MnCrO₃ (space group P1̄) was studied in r2SCAN+U, where its average electron effective mass equals 4.30 mₑ.
Within DFT (PBEsol), PbGe3O8 (space group P2) is found to have an average electron effective mass of 0.15 mₑ.
MgBe₃H₄F₄ (space group C2) was studied in mTASK, where its average electron effective mass equals 0.81 mₑ.
Within DFT (PBEsol), alpha-Zn₃P₂ (space group P4₂/nmc) (uniaxially strained by -1.2% along [001]) (remark: doubtful: the gap is so narrow that the bands may be inverted) is found to have an average electron effective mass of 0.18 mₑ.